When tetragonal Ga4PAs2Sb (space group P-42m, no. 111) is calculated with DFT (PBEsol), the C44 is 51.67 GPa, the VRH Poisson's ratio is 0.246, the hardness (Vickers, empirical estimate) is 6.175 GPa, the longitudinal wave velocity of the polycrystalline aggregate is 4.851 km/s, the v_t (polycrystal) is 2.814 km/s and the Θ_D (elastic) is 325.2 K.
When tetragonal Ti5CrRh4 (space group P4/mmm, no. 123) is calculated with MACE-MPA-0 (machine-learned potential), the C44 is 54.28 GPa, the VRH Poisson's ratio is 0.387, the longitudinal wave velocity of the polycrystalline aggregate is 5.455 km/s, the v_t (polycrystal) is 2.342 km/s and the Θ_D (elastic) is 322.0 K.